Simulation summary

Within HISS, the (1 1 0) surface of Sc4AgCu [P4/mmm] (9.1 Å slab) is found to have a magnetization M of 0.11 μB/atom.

Cmcm TiSi2(010) on Pnma SrCaSn(100) was studied in r2SCAN+rVV10 (remark: this method failed a lab check: work of separation), where its interfacial work of separation equals 1.36 J m⁻².

Within DFT (r2SCAN), Cu3AsO4 [I-42m] is found to have a 450 nm reflectance of 12 %, a 550 nm reflectance of 17 %, a 633 nm reflectance of 18 % and a 650 nm reflectance of 18 %.

Zn4SeTe3 [P4/mmm] was studied in DFT (PBEsol), where its lowest zone-center optical phonon frequency (negative if imaginary) equals -61.31 cm⁻¹.

Ti4FeRu3 [Pmmm] was studied in DFT (r2SCAN), where its mean net atomic charge of Ti from Bader analysis equals 1.40 e, its mean net atomic charge of Fe from Bader analysis equals -1.06 e and its mean net atomic charge of Ru from Bader analysis equals -1.52 e.

Within r2SCAN+rVV10, KSrTaS4 [P21/m] is found to have a formation energy relative to the convex hull of 0.0 meV per atom, an energy of cohesion of 5.02 eV atom⁻¹, a crystallographic density Dx of 3.69 g/cm3 and a DFT+SOC formation energy of -1.663 eV atom⁻¹.

KCeCdBr6 [P-31c] was studied in r2SCAN+U shifted to the HSE06 gap, where its long-wavelength refractive index equals 1.70, its optical permittivity ε_opt equals 2.88, its index of refraction at 589 nm equals 1.72, its zero-frequency electronic birefringence Δn(0) equals 0.022, its 589 nm birefringence equals 0.025 and its reciprocal dispersive power equals 40.

Within DFT (r2SCAN), NiPtSi [Pnma] is found to have a heat of formation of -0.59 eV atom⁻¹.

ScSiTe [P-3m1] was studied in r2SCAN+D4, where its magnetization M equals 0.00 μB/atom.

Within DFT (r2SCAN), Li2SiTe3 [Cc] is found to have a lowest zone-center optical phonon frequency (negative if imaginary) of 39.45 cm⁻¹, a one-third of the trace of the high-frequency dielectric tensor of 5.972 and an isotropically averaged refractive index n(λ → ∞) of 2.444.

Sr3Pt2O6 [C2/c] (T = 600 K) was studied in DFT (r2SCAN), where its v_median of heat carriers along the axis of smallest κ equals 1.7 km s⁻¹ and its median relaxation time τ of the heat carriers in the most thermally resistive direction equals 6.2 ps.

Within DFT (r2SCAN), ZrNiRu2B [P4/mmm] is found to have a shortest Ni–B bond length of 1.92 Å, a shortest Ru–B bond length of 2.07 Å and a shortest Zr–Ru bond length of 2.82 Å.

Be5Fe [F-43m] ([001] axis strained uniaxially by -1.5%) was studied in PET-OMat-S (machine-learned potential), where its ΔE vs. the undeformed cell equals 0.973 meV per atom and its uniaxial normal stress (compression negative) equals -2.516 GPa.

Within hybrid DFT (HSE06), Li2PbGeS3Se [Cm] is found to have a heat of formation of -0.88 eV atom⁻¹.

Within DFT (r2SCAN), Sc2SnO5 [Cmcm] is found to have a heat of formation of -3.07 eV atom⁻¹.

K2TlRuCl6 [P-1] was studied in r2SCAN+rVV10, where its magnetization M equals 0.00 μB/atom.

La2NiTiO6 [P2_1/c] was studied in r2SCAN+U, where its La-projected mean phonon frequency equals 127 cm⁻¹, its Ni-projected mean phonon frequency equals 228 cm⁻¹, its Ti-projected mean phonon frequency equals 323 cm⁻¹ and its O-projected mean phonon frequency equals 394 cm⁻¹.

Ti8CN7 [Fm-3m] (T = 300 K) was studied in DFT (r2SCAN) (remark: metallic, and in good metals electrons carry most of the heat; the lattice part leaves out scattering by electrons, so may be too high), where its electronic thermal conductivity from the Wiedemann–Franz law at 300 K equals 35 W/(m K), its κL equals 45 W/(m K), its lattice thermal conductivity κ_pure of isotopically pure material equals 49 W/(m K), its lattice thermal conductivity including grain-boundary scattering (100 nm grains) equals 17 W/(m K), its lattice thermal diffusivity αL equals 14 mm²/s, its volumetric heat capacity at constant volume equals 3.15 MJ/(m³ K) and its heat-capacity-weighted relative anharmonic linewidth (% of phonon frequency) equals 1.0.

NiAu2(NH3)2(CN)4 [C2/c] was studied in r2SCAN+rVV10, where its K/μ equals 2.19, its longitudinal speed of sound equals 3.38 km s⁻¹, its sound velocity vT (shear mode) equals 1.80 km s⁻¹, its average sound velocity equals 2.01 km s⁻¹, its Debye temperature TD equals 253 K and its minimum lattice thermal conductivity equals 0.69 W/(m K).

Within optB88-vdW, a two-dimensional crystal of NbWSSe3 [Pmn2_1] (1L) is found to have a near-Fermi-level density of states (DOS, window half-width ≈ 0.2 eV) of 0.471 states/eV per atom.

Ni4GeSi3 [P21/m] was studied in DFT (r2SCAN), where its ρλ along the worst axis equals 16.7 ×10⁻¹⁶ Ω m².

TiOs on a 4H-SiC (000-1) substrate was studied in DFT (r2SCAN), where its interface energy equals 2.70 J m⁻².

In4GaAs5 [Imm2] was studied in DFT (r2SCAN), where its lowest zone-center optical phonon frequency (negative if imaginary) equals 47.62 cm⁻¹.

CaAg [Cmcm] was studied in DFT (r2SCAN), where its 450 nm reflectance equals 67 %, its 550 nm reflectance equals 70 %, its 633 nm reflectance equals 71 % and its 650 nm reflectance equals 71 %.

Nb3P4 [Cm] was studied in r2SCAN+rVV10, where its crystallographic density Dx equals 5.99 g/cm3, its energy relative to the most stable decomposition products equals 11 meV per atom, its energy of cohesion equals 5.90 eV atom⁻¹ and its DOS at EF equals 0.15 per eV per atom.

4H SiC(0001)A on C2/m MnPS3(001) was studied in r2SCAN+rVV10 with HSE06 band edges, where its barrier height for holes going from SiC to MnPS3 equals -0.158 eV and its barrier height for electrons going from MnPS3 to SiC equals -0.00392 eV.

NiPt2Se6 [C2/m] was studied in r2SCAN+rVV10, where its K0 equals 40 GPa.

Within DFT (r2SCAN), NiCuZnGa [F-43m] is found to have an interband ε2 at 3 eV of 17 and an interband ε2 at 5 eV of 14.

SrReH9 [P6_3/mmc] was studied in DFT (r2SCAN), where its pressure derivative of the band gap equals -59.4 meV/GPa, its theoretical volumetric deformation potential of the energy gap equals 2.30 eV, its theoretical direct band gap deformation potential ∂Eg,dir/∂ln V equals 2.30 eV and its bulk modulus −V(∂P/∂V) equals 38.7 GPa.

ScZrNi2Al4 [Amm2] was studied in DFT (r2SCAN), where its interband ε2 at 3 eV equals 12 and its interband ε2 at 5 eV equals 11.

Within r2SCAN with HSE06 band edges, interstitial H in arsenopyrite-type RuSbS is found to have a N_unpaired (q = +1) of 0.00, a N_unpaired (q = 0) of 1 and a N_unpaired (q = -1) of 0.00.

Within DFT (PBEsol), the (010) surface of SrMg5Pd2 [Immm] (4.1 Å film) is found to have a work function φ of 3.10 eV.